Simulation summary

Calculations on CdSnPSb (R3m, no. 160) with DFT (PBE) yield a volume of the unit cell (hexagonal axes) of 372.4 Å³ and a number of atoms in the cell of 12.
With DFT (r2SCAN), we obtain for La2NiCuSi4 (Amm2, no. 38) a cell volume of 292.9 Å³, a number of formula units Z of 2 and a volume per atom of 18.31 Å³.
Calculations on CoZnIrO4 (P4_122, no. 91) with PBE+U yield a conventional cell volume (28 atoms) of 320.9 Å³ and a volume per atom of 11.46 Å³.
Calculations on FeNi2Au (P4/mmm, no. 123) with DFT (r2SCAN) yield a cell volume V (Z = 1) of 50.84 Å³ and a volume per atom of 12.71 Å³.
Calculations on L21 TiCo2Mn with PET-OMat-S (machine-learned potential) yield a unit cell volume (16 atoms) of 199.9 Å³ and a volume per atom of 12.50 Å³.
Calculations on LuVCd (I4mm, no. 107) with DFT (PBEsol) (remark: not the ground state) yield a volume of the conventional unit cell (Z = 2) of 123.5 Å³.
With rigid-ion Morse (force field), we obtain for SrAl2TiO6 (P4/mmm, no. 123) a unit cell volume (10 atoms) of 103.5 Å³.
Calculations on Y8S3 (R-3m) with DFT (r2SCAN) yield a volume of the conventional unit cell (hexagonal axes) of 909.9 Å³, a number of formula units Z of 3 and a volume per atom of 27.57 Å³.